Calculated properties

At the MACE-MPA-0 (machine-learned potential) level, Cu2Ca2AsSb (P-6m2, hexagonal) (+1.2% equibiaxial strain in (10-10)) shows a lowest ω_opt(Γ) (< 0 if imaginary) of 57.89 cm⁻¹. At the DFT-PBEsol level, ScAgS2 (P-4m2, tetragonal) shows a lowest ω_opt(Γ) (< 0 if imaginary) of 39.02 cm⁻¹, a mean high-frequency relative permittivity of 7.016, a n_avg (long-wavelength limit, mean over directions) of 2.649 and a birefringence Δn (n_e − n_o) of 0.003.